Eu(H2PO4)2 [P1], 151Eu Mössbauer spectrum | r2SCAN+rVV10 | mean isomer shift against EuF3: -14.7 mm/s